{"formula": "orthorhombic Ti₅Au₆Zn", "sg": "#71", "xc": "r²SCAN", "nearest-neighbour bond length d(Au–Zn) [Å]": 2.65, "nearest-neighbour bond length d(Ti–Au) [Å]": 2.74}
{"formula": "tetragonal Ca₂ScAg₃", "sg": "#123", "case": "neutral vacancy on the silver sublattice (13-fold site), calculated in a cell of 24 atoms", "xc": "GGA-PBEsol", "electronic density of states near the Fermi level (within about 0.4 eV) [states/eV per atom]": 0.784}
{"formula": "orthorhombic La₂Mg₄RhAu", "sg": "#38", "xc": "r²SCAN", "density of states at the Fermi level with spin-orbit coupling [per eV per atom]": 0.52}
{"formula": "monoclinic Cs₄AsF", "sg": "#15", "xc": "r²SCAN+rVV10", "E_hull [meV/atom]": 72, "atomization energy per atom [eV atom⁻¹]": 2.39, "density [g cm⁻³]": 3.94}
{"formula": "monoclinic Ti₄VN₅", "sg": "#12", "xc": "r²SCAN", "volume dependence of the magnetic moment, ∂ln m/∂ln V": 1.93, "K [GPa]": 285}
{"formula": "Zn3P2S8", "sg": "P-4n2", "case": "Zn vacancy, site 2a at 0 0 0, in the growth that favours it most", "xc": "r²SCAN with HSE06 band edges", "remark": "further charges may be stable", "defect formation energy E^f for a mid-gap Fermi level [eV]": 0.00}
{"formula": "orthorhombic diindium sulfide", "sg": "#63", "case": "-3% equibiaxial strain in (001)", "xc": "GGA-PBEsol", "softest optical mode frequency at q = 0 (negative if unstable) [cm^-1]": -28.58}
{"formula": "Im-3m Cs(110) on C2/c SnNb2O6(100)", "xc": "r²SCAN+rVV10 with HSE06 band edges", "remark": "this method failed a lab check: a barrier's change between two metals on one substrate", "Schottky barrier to the conduction band [eV]": 0.281, "Schottky barrier to the valence band [eV]": 2.20}